Formula; Symmetry; System; Theory; Remark; Result
orthorhombic Hf2Al2Ca2O9; Pbcn; Mg_Al defect, defect formation energy minimized over growth conditions; r²SCAN with HSE06 band edges; -; "formation energy with Fermi level at valence band top (charge 0) 2.30 eV; formation energy with Fermi level at valence band top (charge -1) 3.84 eV"
BaCuScS3; Cmcm; Ba on Cu's site, in the growth that favours it most; r²SCAN with HSE06 band edges; -; "formation energy with Fermi level at valence band top (charge +1) 4.55 eV; formation energy with Fermi level at valence band top (charge 0) 6.29 eV"
orthorhombic ZrLu2O5; Cmcm; Zr_Lu defect, defect formation energy minimized over growth conditions; r²SCAN with HSE06 band edges; further charges may be stable; "formation energy with Fermi level at valence band top (charge +1) -4.32 eV; formation energy with Fermi level at valence band top (charge 0) 0.68 eV"
rhombohedral Ca3(PO4)2 (tricalcium phosphate); R-3m; Li_Ca defect, 6c position, (x, y, z) = (0, 0, 0.2), growth chemical potentials minimizing the defect's E_form; r²SCAN with HSE06 band edges; further charges may be stable; "formation energy with Fermi level at valence band top (charge 0) 1.64 eV; formation energy with Fermi level at valence band top (charge -1) 2.94 eV"
orthorhombic Cd3TeS2; Fdd2; In_Cd defect, 16b lattice site, (x, y, z) = (0.02, 0.08, 0.51), growth limit where this defect forms most easily; r²SCAN+rVV10 with HSE06 band edges; -; "formation energy with Fermi level at valence band top (charge +1) -1.20 eV; formation energy with Fermi level at valence band top (charge 0) 0.45 eV; formation energy with Fermi level at valence band top (charge -1) 2.86 eV"
tetragonal PdSe (palladium(II) selenide); P4_2/mbc; Se_i defect, defect formation energy minimized over growth conditions; r²SCAN with HSE06 band edges; further charges may be stable; "formation energy with Fermi level at valence band top (charge +4) 0.76 eV; formation energy with Fermi level at valence band top (charge +3) 0.86 eV; formation energy with Fermi level at valence band top (charge +2) 1.22 eV; formation energy with Fermi level at valence band top (charge +1) 1.88 eV; formation energy with Fermi level at valence band top (charge 0) 2.78 eV"
monoclinic YCN2F; P2_1/m; Dy_Y defect, in equilibrium with the competing phases the host would decompose into; r²SCAN with HSE06 band edges; -; formation energy with Fermi level at valence band top (charge 0) 0.17 eV
orthorhombic barium disilicide; -; As_Si defect, 4c position, (x, y, z) = (0.2, 0.25, 0.47), growth chemical potentials minimizing the defect's E_form; r²SCAN with HSE06 band edges; -; formation energy with Fermi level at valence band top (charge +1) 0.10 eV
La4Al2O9; P21/c; La vacancy, site 4e at 0.17 0.63 0.57, in the growth that favours it most; r²SCAN with HSE06 band edges; further charges may be stable; formation energy with Fermi level at valence band top (charge -3) 10.61 eV
cubic Al3GaP4; P-43m; P_Ga defect, defect formation energy minimized over growth conditions; r²SCAN with HSE06 band edges; -; "formation energy with Fermi level at valence band top (charge +2) -0.67 eV; formation energy with Fermi level at valence band top (charge +1) 0.46 eV; formation energy with Fermi level at valence band top (charge 0) 2.00 eV; formation energy with Fermi level at valence band top (charge -1) 4.14 eV; formation energy with Fermi level at valence band top (charge -2) 6.78 eV"
monoclinic SrSeO3 (strontium selenite); P2_1/m; Cl_O defect, Wyckoff site 2e at 0.83, 0.25, 0.89, growth conditions giving the lowest defect formation energy; r²SCAN with HSE06 band edges; -; "formation energy with Fermi level at valence band top (charge +1) -0.55 eV; formation energy with Fermi level at valence band top (charge 0) 2.41 eV; formation energy with Fermi level at valence band top (charge -1) 5.54 eV"
Bi6WO12; R-3; interstitial H, in the growth that favours it most; r²SCAN+rVV10 with HSE06 band edges; -; "formation energy with Fermi level at valence band top (charge +1) -1.29 eV; formation energy with Fermi level at valence band top (charge -1) 4.22 eV"